Simulation summary

Calculations on tetragonal CsCuCdSe2 (space group I-4m2, No. 119) (element: Cu) with PET-MAD, harmonic, at constant volume, on a structure that the potential relaxed and DFT didn't yield a lattice specific heat Cv at 298 K (harmonic phonons, ML potential) of 122.0 J/(mol K).
With a learned potential, harmonic, at constant volume, on a structure that the potential relaxed and DFT didn't, we obtain for trigonal TlPbBiF6 (space group P3, No. 143) a lattice specific heat Cv at 298 K (harmonic phonons, ML potential) of 207.9 J/(mol K).